When C12H11Cl3CoN6 [P-1, no. 2] is calculated with r²SCAN+D3(BJ), the unit-cell volume is 769.5 Å³ and the number of atoms in the cell is 66.
We ran vdW-DF-cx on GaSF [P3m1, no. 156] and found that its unit-cell volume is 58.56 Å³ and its number of atoms in the cell is 3.
We ran r2SCAN meta-GGA on Zn2GeSiAs4 [I-42m, no. 121] and found that its unit-cell volume is 351.4 Å³ and its number of formula units Z is 2.
When full-Heusler LiIrGa2 is calculated with DFT (PBEsol), the unit-cell volume is 217.7 Å³ and the number of atoms in the cell is 16.